Simulation summary

With r2SCAN with spin–orbit coupling, we obtain for Na2BCl5 (space group Cm) a valence spin splitting of 1 meV and a conduction spin splitting of 2 meV.
Calculations on Zr$_{2}$AtBr$_{5}$ (space group No. 38) with r2SCAN with spin–orbit coupling yield a valence spin splitting of 5 meV, a valence spin splitting coefficient α of 0.50 eV Å and a conduction spin splitting of 1 meV.
Calculations on Cs$_{2}$Sc$_{2}$ZrS$_{6}$ (space group No. 12) with r2SCAN with spin–orbit coupling yield a valence spin splitting of 0.00 meV, a valence spin splitting coefficient α of 0.00 eV Å, a conduction spin splitting of 0.00 meV and a conduction spin splitting coefficient α of 0.00 eV Å.
With r2SCAN with spin–orbit coupling, we obtain for CuGaICl3 (space group P1) a valence spin splitting of 2 meV, a valence spin splitting coefficient α of 0.06 eV Å, a conduction spin splitting of 10 meV and a conduction spin splitting coefficient α of 0.23 eV Å.